DFT results

According to r2SCAN+U+rVV10, monoclinic Mn2 O6 Pd1 (C2/m) has a mean phonon frequency (Mn) of 331 cm-1, a mean phonon frequency (Pd) of 271 cm-1 and a mean phonon frequency (O) of 499 cm-1. At the DFT-LDA level, monoclinic O6 Se2 Sn1 (P2$_{1}$/c) (ε$_{biax}$ = +1.2% in the (100) plane) shows a volume of 14.3 Å³/atom. At the r²SCAN level, orthorhombic Ba2 Bi1 Ca1 O5 (Cmc2$_{1}$) shows a states at Fermi level with spin-orbit coupling of 0.10 per eV per atom. According to GGA-PBEsol, YC (R-3m) (on the lattice of YB) (remark: without LO-TO splitting) has a top optical phonon of 534 cm-1. At the r²SCAN level, rhombohedral Ca4 Hf1 N8 Ta3 (R$\bar{3}$m) shows a quadrupole coupling size (Ta) of 315 MHz and a highest NQR line (Ta) of 67.4 MHz. According to r2SCAN+rVV10, Rb2HfIBr5 (I4mm) has an energy of formation of -1.78 eV/atom. At the r2SCAN+rVV10 level, an AgAlSe$_{2}$(101)/Se(10$\bar{1}$0) stack shows a work of separation of 0.29 J/m², a shortest distance across of 2.68 Å and an interface dipole of 0.48 eV. At the r²SCAN level, tetragonal Ag2 Be1 S4 Sn1 (I$\bar{4}$) (temperature: 300, grain: 20) shows a lattice thermal conductivity in its best direction at 300 K by the Boltzmann equation in r2SCAN of 1.06 W/(m K), a mean lattice thermal conductivity with one isotope of each element at 300 K by the Boltzmann equation in r2SCAN of 0.97 W/(m K), a share of the heat-carrying phonons' scattering that is by four-phonon collisions at 300 K by the Boltzmann equation in r2SCAN of 31.9 %, a free path beyond which half of the heat is carried at 300 K by the Boltzmann equation in r2SCAN of 15.5 nm, a lattice thermal conductivity along a at 300 K by the Boltzmann equation in r2SCAN of 1.06 W/(m K) and a lattice thermal conductivity along b at 300 K by the Boltzmann equation in r2SCAN of 1.06 W/(m K). According to r²SCAN, trigonal Ag1 F6 Rh1 Zn1 (P$\bar{3}$1c) has an electron density of states mass of 15 m_e, an effective density of conduction states at 300 K of 1.4e+21 per cm³, a distance to the next conduction band of 0.00 eV, a hole mass of 4.3 m_e, a hole density of states mass of 7.6 m_e and an effective density of valence states at 300 K of 5.3e+20 per cm³. At the SCAN+rVV10 level, monoclinic Al3 As2 Ga1 N1 P1 (Cm) shows an energy of mixing from GaAl3N2As2 and GaAl3P2As2 in the Cmm2 structure of 26.80 meV/atom. According to r²SCAN, Y4In5Ga2 (P2/m) has an interband ε2 (0.5 eV) of 65, an interband ε2 (0.75 eV) of 47, an interband ε2 (1 eV) of 30, an interband ε2 (1.25 eV) of 29, an interband ε2 (1.5 eV) of 23 and an interband ε2 (2 eV) of 20. According to r²SCAN, orthorhombic Ca6 In5 Mg1 (Cmmm) has a colour CIELAB (L*) of 80, a colour CIELAB (a*) of 0.00, a colour CIELAB (b*) of -4 and a colour CIELAB (C*) of 4. According to r2SCAN+rVV10, trigonal Br6 Cs1 Na1 Nb1 (P$\bar{3}$1c) has a calculated least direct gap of 0.38 eV. At the r²SCAN level, LaSc3Al8 (P3m1) shows an interband ε2 (3 eV) of 18 and an interband ε2 (5 eV) of 9.0. At the r²SCAN level, monoclinic Ga2 Ge2 Y3 (C2/m) shows a shear modulus of 50.0 GPa, a Young's modulus of 124 GPa, a Poisson ratio of 0.24, a density of 5.91 g/cm³, a hydrostatic bulk modulus of 78.4 GPa and a universal anisotropy index of 1.0. At the GGA-PBEsol level, NbNi2 (Immm) shows a density of states within about 0.2 eV of the Fermi level of 0.730 states/eV per atom, a mean Fermi velocity of 3.954 10⁵ m/s, a shear modulus (Hill average) of 68.18 GPa, a Young's modulus (Hill average) of 185.4 GPa, a Drude plasma energy (mean over directions) of 5.246 eV and a resistivity times mean free path, ρλ (mean over directions) of 8.239 10⁻¹⁶ Ω m².